formula, symmetry, method, result
Y4TeS3, "Cmmm, orthorhombic", BEEF-vdW, volume of the conventional unit cell (16 atoms) 375.1 Å³
beta-SnS, "Cmcm, orthorhombic", DFT-PBEsol, volume of the conventional unit cell 184.3 Å³; number of formula units Z 4
IrGaSi, Aea2, DFT (r2SCAN), volume of the conventional unit cell (48 atoms) 720.5 Å³
K2NaIrH6, Fm-3m, DFT-PBEsol, volume of the conventional unit cell (40 atoms) 510.4 Å³
GaPd6W, "P4/mmm, tetragonal", DFT (r2SCAN), volume of the conventional unit cell 118.2 Å³; number of formula units Z 1
ScGeNO2, "Imma, orthorhombic", SevenNet-l3i5+D3(BJ) (machine-learned potential), volume of the conventional unit cell (Z = 4) 202.5 Å³
BaPdH3, I4/mcm, DFT (r2SCAN), volume of the conventional unit cell (Z = 4) 263.6 Å³; volume per atom 13.18 Å³
Mo7NbN8, "P3m1, trigonal", SevenNet-l3i5 (machine-learned potential), volume of the conventional unit cell 166.5 Å³; number of atoms in the cell 16
GeS2, P42/nmc, PET-MAD-S 1.6+D3(BJ) (machine-learned potential), volume of the conventional unit cell 134.3 Å³; number of formula units Z 2
CoSr2PO6, "Fm-3m, cubic", DFT (LDA), volume of the conventional unit cell 404.9 Å³; number of formula units Z 4
ZrScKO4, "P-42_1m, tetragonal", DFT (r2SCAN), volume of the conventional unit cell 402.1 Å³; number of formula units Z 4
YBi2AlO6, R3, DFT (r2SCAN), "volume of the conventional unit cell (hexagonal axes, Z = 3) 405.3 Å³"